Simulation summary

- trigonal Cs₂Sn(NH₂)₆ (P-3), N vacancy defect (Vac(N)): r2SCAN+rVV10 with HSE06 band edges 300 K emission peak width (FWHM) for capture of a VBM hole by the 0 charge state 0.71 eV
- trigonal La₂O₂Se (P-3m1), Tm substitutional on La (Tm(La)): r2SCAN with HSE06 band edges 300 K emission peak width (FWHM) for capture of a VBM hole by the -1 charge state 0.50 eV
- monoclinic PbTi₃O₇ (P2₁/m), Ti interstitial (Tiᵢ): r2SCAN with HSE06 band edges (remark: further charges may be stable) 300 K emission peak width (FWHM) for capture of a VBM hole by the +3 charge state 0.59 eV
- rhombohedral KLaS₂ (R-3m), Mg substitutional on La (Mg(La)): r2SCAN+rVV10 with HSE06 band edges 300 K emission peak width (FWHM) for capture of a CBM electron by the 0 charge state 0.56 eV